CsLiNpSe3 (cesium lithium neptunium selenide) (space group Cmcm) was studied in r²SCAN+rVV10, where its n(Cs 5p) per atom summed over filled states equals 6.0, its DOS-weighted average of E − E_VBM over occupied Cs 5p states equals -7.85 eV, its n(Np 6d) per atom summed over filled states equals 2.3, its n(Np 5f) per atom summed over filled states equals 3.9, its DOS-weighted average of E − E_VBM over occupied Np 5f states equals -0.80 eV and its n(Se 4p) per atom summed over filled states equals 4.7.
Ba3Nb6Si4O26 (space group P-62m) was studied in r²SCAN, where its n(O 2p) per atom summed over filled states equals 5.0 and its DOS-weighted average of E − E_VBM over occupied O 2p states equals -2.31 eV.